With r2SCAN, we obtain for Sc₆Sn₂CN (P4/mmm, No. 123) a C 2p orbital occupancy per atom of 3.5, a carbon 2p band centre (filled states only, Fermi level at zero) of -3.01 eV, a N 2p orbital occupancy per atom of 4.3 and a nitrogen 2p band centre (filled states only, Fermi level at zero) of -4.68 eV.
Calculations on Mg₃FeAl₁₂Si₄O₂₄(BO₃)₄ (Pm, No. 6) with r2SCAN+U yield a conduction-band density-of-states effective mass of 1.1 mₑ, an effective density of states for electrons at T = 300 K of 2.9e+19 cm^-3, a separation between the lowest conduction band and the next one of the same spin of 0.24 eV, a valence band DOS mass of 15 mₑ, a N_v at 300 K of 1.5e+21 cm^-3 and a VB1–VB2 splitting in the spin channel of the VBM of 1.13 eV.